Formula & Space group & Case & Method & Result \\
\hline
trigonal Cs₂TeF₆ & P3̄m1 & - & r2SCAN & formation energy -2.63 eV/atom \\
orthorhombic Zn₂TaN₃ & Cmc2₁ & N_Zn center, in equilibrium with the competing phases the host would decompose into & r2SCAN with HSE06 band edges & formation energy with Fermi level at valence band top (charge -3) 13.50 eV \\
Li6Mg2Ta5Sb5O30 & P1 & - & a switching path (energies and Berry phases in r2SCAN) & ideal switching field 20.1 MV/cm \\
hexagonal Mg₄IrPdSi₂ & P6̄m2 & - & r2SCAN & states at the Fermi level per eV per atom of its element (Ir 5d) 0.20; states at the Fermi level per eV per atom of its element (Pd 4d) 0.11; states at the Fermi level per eV per atom of its element (Si 3p) 0.28 \\